First-principles data

Crystal & Space group & Case & Method & Remark & Result \\
\hline
spinel Yb$_{2}$MgSe$_{4}$ & - & - & r2SCAN+rVV10 & - & formation energy relative to the convex hull 77 meV/atom; atomisation energy per atom 4.17 eV atom⁻¹; N(E$_{F}$) 0.32 per eV per atom; unrenormalized Sommerfeld coefficient γ$_{0}$ 5.25 mJ/(mol K²); mass per unit volume 6.03 g/cm³; E$_{form}$ (SOC) -1.755 eV atom⁻¹ \\
cubic ScRh$_{3}$C & Pm$\bar{3}$m & - & DFT (r2SCAN) & - & heat capacity at constant volume (50 K) 32.0 J/(mol K); heat capacity at constant volume (100 K) 70.0 J/(mol K); heat capacity at constant volume (200 K) 98.5 J/(mol K); heat capacity at constant volume (298 K) 110.0 J/(mol K); heat capacity at constant volume (600 K) 120.5 J/(mol K); heat capacity at constant volume (1000 K) 123.0 J/(mol K) \\
orthorhombic Sr$_{6}$P$_{3}$O & Cmc2$_{1}$ & - & r2SCAN+rVV10 & - & formation energy relative to the convex hull 93 meV/atom; atomisation energy per atom 4.01 eV atom⁻¹; N(E$_{F}$) 0.23 per eV per atom; unrenormalized Sommerfeld coefficient γ$_{0}$ 5.5 mJ/(mol K²); mass per unit volume 3.42 g/cm³ \\
orthorhombic CrOs$_{3}$Al$_{2}$ & Cmmm & - & PBEsol+DMFT & - & coefficient of the T-linear term in the electronic heat capacity 16.266 mJ/(mol K²) \\
Ba6Rh2Te & P-31m & - & DFT (r2SCAN) & - & formation energy relative to the convex hull 86 meV/atom; atomisation energy per atom 3.38 eV atom⁻¹; N(E$_{F}$) 0.66 per eV per atom; unrenormalized Sommerfeld coefficient γ$_{0}$ 13.95 mJ/(mol K²); mass per unit volume 4.58 g/cm³; E$_{form}$ (SOC) -0.556 eV atom⁻¹ \\
SrBe2N2 & I4/mcm & - & DFT (r2SCAN) & - & heat capacity at constant volume (50 K) 11.0 J/(mol K); heat capacity at constant volume (100 K) 30.5 J/(mol K); heat capacity at constant volume (200 K) 57.0 J/(mol K); heat capacity at constant volume (298 K) 77.5 J/(mol K); heat capacity at constant volume (600 K) 107.0 J/(mol K); heat capacity at constant volume (1000 K) 117.5 J/(mol K) \\
Ba2Pt6GaSn & C2/m & - & DFT (r2SCAN) & - & formation energy relative to the convex hull 55 meV/atom; atomisation energy per atom 5.18 eV atom⁻¹; N(E$_{F}$) 0.32 per eV per atom; unrenormalized Sommerfeld coefficient γ$_{0}$ 7.6 mJ/(mol K²); mass per unit volume 11.79 g/cm³; E$_{form}$ (SOC) -0.707 eV atom⁻¹ \\
Yb3Ir4Ge13 & Pm-3n & - & DFT (r2SCAN) & - & formation energy relative to the convex hull 34 meV/atom; atomisation energy per atom 4.72 eV atom⁻¹; N(E$_{F}$) 0.56 per eV per atom; unrenormalized Sommerfeld coefficient γ$_{0}$ 26.4 mJ/(mol K²); mass per unit volume 10.22 g/cm³; E$_{form}$ (SOC) -0.465 eV atom⁻¹ \\
NiAuF6 & R-3 & - & r2SCAN+U & - & 50 K vibrational entropy 16.0 J/(mol K); 100 K vibrational entropy 55.2 J/(mol K); 200 K vibrational entropy 133.6 J/(mol K); 298 K vibrational entropy 196.0 J/(mol K); 600 K vibrational entropy 322.4 J/(mol K); 1000 K vibrational entropy 421.6 J/(mol K) \\
PrMnB4 & I4/mmm & - & r2SCAN, harmonic, at constant volume & - & C$_{V}$(298 K) from r2SCAN harmonic phonons 99.6 J/(mol K) \\
trigonal TaW$_{4}$MoAs$_{6}$ & P3m1 & uniaxial [0001] strain of +1.6% & PBEsol+DMFT & - & coefficient of the T-linear term in the electronic heat capacity 29.39 mJ/(mol K²) \\
Rh4Zn3Ge & P4/mmm & element: Zn & PBEsol, harmonic & - & ratio of upper to lower edge frequency of the lowest phonon band gap (PBEsol, 1 if no gap) 1; ZPE (PBEsol) 32.2 meV/atom; PBEsol vibrational entropy S$_{vib}$ at 298 K 252.8 J/(mol K); Zn-projected mean phonon frequency from PBEsol 190 cm-1; average force constant of the Zn atoms from DFT-PBEsol 150 N/m; one-dimensional root mean square displacement of zinc atoms at 0 K (PBEsol) 0.039 Å \\
Ti2Pd3Zn & P4mm & - & DFT (r2SCAN) & - & formation energy relative to the convex hull 0.0 meV/atom; atomisation energy per atom 4.47 eV atom⁻¹; N(E$_{F}$) 0.56 per eV per atom; unrenormalized Sommerfeld coefficient γ$_{0}$ 7.86 mJ/(mol K²); mass per unit volume 8.82 g/cm³ \\
monoclinic Hf$_{2}$CuGe$_{2}$ & C2/m & - & DFT (r2SCAN) & - & formation energy relative to the convex hull 21 meV/atom; atomisation energy per atom 5.46 eV atom⁻¹; N(E$_{F}$) 0.37 per eV per atom; unrenormalized Sommerfeld coefficient γ$_{0}$ 4.40 mJ/(mol K²); mass per unit volume 11.25 g/cm³; E$_{form}$ (SOC) -0.585 eV atom⁻¹ \\
TiPdPt2 & P4/mmm & - & DFT (r2SCAN) & - & formation energy relative to the convex hull 5 meV/atom; atomisation energy per atom 5.89 eV atom⁻¹; N(E$_{F}$) 0.22 per eV per atom; unrenormalized Sommerfeld coefficient γ$_{0}$ 2.04 mJ/(mol K²); mass per unit volume 15.12 g/cm³; E$_{form}$ (SOC) -0.838 eV atom⁻¹ \\
tetragonal Y$_{2}$CuAl & P4/mmm & - & DFT (r2SCAN) & - & formation energy relative to the convex hull 35 meV/atom; atomisation energy per atom 4.26 eV atom⁻¹; N(E$_{F}$) 0.65 per eV per atom; unrenormalized Sommerfeld coefficient γ$_{0}$ 6.16 mJ/(mol K²); mass per unit volume 5.01 g/cm³ \\
tetragonal Ta$_{2}$Ru$_{4}$ZnSn & P4/mmm & element: Sn & r2SCAN, harmonic & - & high-to-low edge ratio of the lowest-lying vibrational band gap at the r2SCAN level (1 if no gap opens) 1; r2SCAN zero-point vibrational energy 32.5 meV/atom; r2SCAN vibrational entropy at 298 K 248.8 J/(mol K); centroid of the Sn-projected phonon DOS calculated with r2SCAN 178 cm-1; mean force constant of Sn (r2SCAN) 241 N/m; RMS displacement of Sn along one axis at 0 K (r2SCAN) 0.03 Å \\
tetragonal PdV$_{2}$Te$_{4}$ & I4$_{1}$/amd & - & r2SCAN+rVV10 & - & formation energy relative to the convex hull 115 meV/atom; atomisation energy per atom 3.89 eV atom⁻¹; N(E$_{F}$) 0.38 per eV per atom; unrenormalized Sommerfeld coefficient γ$_{0}$ 6.23 mJ/(mol K²); mass per unit volume 7.04 g/cm³; E$_{form}$ (SOC) -0.404 eV atom⁻¹ \\
CuTi8N4 & C2/m & - & DFT (r2SCAN) & - & formation energy relative to the convex hull 64 meV/atom; atomisation energy per atom 5.94 eV atom⁻¹; N(E$_{F}$) 0.55 per eV per atom; unrenormalized Sommerfeld coefficient γ$_{0}$ 16.8 mJ/(mol K²); mass per unit volume 5.19 g/cm³ \\
tetragonal MgNi$_{7}$Sb$_{2}$ & I4/mmm & - & DFT (r2SCAN) & - & formation energy relative to the convex hull 164 meV/atom; atomisation energy per atom 3.96 eV atom⁻¹; N(E$_{F}$) 0.73 per eV per atom; unrenormalized Sommerfeld coefficient γ$_{0}$ 17.3 mJ/(mol K²); mass per unit volume 8.05 g/cm³; E$_{form}$ (SOC) -0.016 eV atom⁻¹ \\
hexagonal Sc$_{2}$VFe$_{3}$ & P6$_{3}$/mmc & - & DFT (r2SCAN) & - & formation energy relative to the convex hull 5 meV/atom; atomisation energy per atom 4.58 eV atom⁻¹; N(E$_{F}$) 0.74 per eV per atom; unrenormalized Sommerfeld coefficient γ$_{0}$ 10.44 mJ/(mol K²); mass per unit volume 5.59 g/cm³ \\
tetragonal Mg$_{5}$AgSn$_{4}$ & P4/mmm & - & DFT (r2SCAN) & - & formation energy relative to the convex hull 112 meV/atom; atomisation energy per atom 2.54 eV atom⁻¹; N(E$_{F}$) 0.37 per eV per atom; unrenormalized Sommerfeld coefficient γ$_{0}$ 8.8 mJ/(mol K²); mass per unit volume 5.21 g/cm³; E$_{form}$ (SOC) -0.090 eV atom⁻¹ \\
monoclinic K$_{2}$Mn$_{3}$S$_{4}$ & P2/c & - & DFT (r2SCAN) & - & heat capacity at constant volume (50 K) 68.4 J/(mol K); heat capacity at constant volume (100 K) 135.0 J/(mol K); heat capacity at constant volume (200 K) 191.7 J/(mol K); heat capacity at constant volume (298 K) 207.9 J/(mol K); heat capacity at constant volume (600 K) 220.5 J/(mol K); heat capacity at constant volume (1000 K) 223.2 J/(mol K) \\
cubic MoZn$_{6}$ & Fm$\bar{3}$m & - & PBEsol+DMFT & - & coefficient of the T-linear term in the electronic heat capacity 14.791 mJ/(mol K²) \\
tetragonal Ba$_{4}$OF$_{6}$ & P4$_{2}$/nmc & - & DFT (r2SCAN) & - & heat capacity at constant volume (50 K) 74 J/(mol K); heat capacity at constant volume (100 K) 164 J/(mol K); heat capacity at constant volume (200 K) 234 J/(mol K); heat capacity at constant volume (298 K) 255 J/(mol K); heat capacity at constant volume (600 K) 270 J/(mol K); heat capacity at constant volume (1000 K) 273 J/(mol K) \\
cubic ordered Mg$_{0.25}$Cd$_{0.75}$S & P$\bar{4}$3m & - & PET-OMAD-S (machine-learned potential) & - & lowest zone-centre optic mode frequency (negative when imaginary) 51.50 cm-1; directionally averaged linear coefficient of thermal expansion (CTE) at 300 K 3.671 ppm/°C; Grüneisen parameter at 300 K 0.413; C$_{p}$(300 K) 45.82 J/(mol K); entropy (298.15 K) 67.78 J/(mol K) \\
monoclinic TlRhNpS$_{3}$ & P2$_{1}$/m & - & r2SCAN+rVV10 & - & formation energy relative to the convex hull 133 meV/atom; atomisation energy per atom 4.79 eV atom⁻¹; N(E$_{F}$) 0.41 per eV per atom; unrenormalized Sommerfeld coefficient γ$_{0}$ 5.76 mJ/(mol K²); mass per unit volume 7.15 g/cm³; E$_{form}$ (SOC) -1.033 eV atom⁻¹ \\
cubic HfMnCo$_{2}$ & Fm$\bar{3}$m & - & DFT (r2SCAN) & - & formation energy relative to the convex hull 0.0 meV/atom; atomisation energy per atom 5.10 eV atom⁻¹; N(E$_{F}$) 0.38 per eV per atom; unrenormalized Sommerfeld coefficient γ$_{0}$ 3.60 mJ/(mol K²); mass per unit volume 10.59 g/cm³; E$_{form}$ (SOC) -0.346 eV atom⁻¹ \\
amorphous Fe67B26P7 & - & - & DFT (r2SCAN) & a learned potential made the glass & vibrational entropy at 300 K 2.74 k_B per atom; phonon zero-point energy 54.7 meV/atom \\
Ir2CuZn & C2/m & - & DFT (r2SCAN) & - & formation energy relative to the convex hull 56 meV/atom; atomisation energy per atom 4.97 eV atom⁻¹; N(E$_{F}$) 0.86 per eV per atom; unrenormalized Sommerfeld coefficient γ$_{0}$ 8.08 mJ/(mol K²); mass per unit volume 15.82 g/cm³; E$_{form}$ (SOC) -0.084 eV atom⁻¹ \\
amorphous Fe66B26Ga8 & - & - & DFT (r2SCAN) & a learned potential made the glass & vibrational entropy at 300 K 2.89 k_B per atom; phonon zero-point energy 52.3 meV/atom \\
orthorhombic BiScO$_{3}$ & Pnma & - & DFT (r2SCAN) & - & 50 K vibrational entropy 12.5 J/(mol K); 100 K vibrational entropy 35.0 J/(mol K); 200 K vibrational entropy 81.5 J/(mol K); 298 K vibrational entropy 120.0 J/(mol K); 600 K vibrational entropy 198.5 J/(mol K); 1000 K vibrational entropy 260.0 J/(mol K) \\